Computed values

- coesite (SiO2) (C2/c): BKS (force field) unit cell volume 555.8 Å³, number of atoms in the cell 48